Simulation summary

rhombohedral In2Ga5P3As4 [No. 160] was studied in GGA-PBEsol, where its K0 equals 69 GPa.
Within r²SCAN, an As atom occupying a Se lattice site (As_Se) (site 2 of 3) in trigonal Cd5ZnSe5Te [No. 143] (on 1 of 15 sublattice sites) is found to have a lattice parameter along the a axis of 7.470 Å, a cell parameter along the c axis of 7.113 Å, an average distance from the dopant site to its 4 nearest neighbors of 2.545 Å and a ΔV/V (per-atom volumes) of -0.176 %.
Hf2Ta5C7 [R-3m] was studied in r²SCAN, where its electronic DOS in a window of about ±0.4 eV centered on the Fermi energy equals 0.269 states/eV per atom.
Within r2SCAN+rVV10, RhPoCl [C2/m] is found to have an E_hull of 0.0 meV atom⁻¹, an atomisation energy per atom of 3.78 eV/atom, a ρ_calc of 7.95 g/cm^3 and a formation energy with SOC of -0.529 eV/atom.